DFT results

| Compound | Symmetry | Method | Result |
|---|---|---|---|
| GeSi3O8 | P3m1, no. 156 | MACE-MPA-0+D3(BJ) (machine-learned potential) | volume of the conventional unit cell 217.3 Å³; number of formula units Z 1; volume per atom 18.11 Å³ |
| Bi2P4O13 | C2/c, no. 15 | DFT (r2SCAN) | unit cell volume (Z = 4) 1059 Å³ |
| Nb2S5 | I4/mmm | GFN1-xTB (tight binding) | cell volume V 455.6 Å³; number of atoms in the cell 14; volume per atom 32.54 Å³ |
| Mg10Ag12CdPb | C2/m, no. 12 | DFT (PBEsol) | unit-cell volume (48 atoms) 869.7 Å³; volume per atom 18.12 Å³ |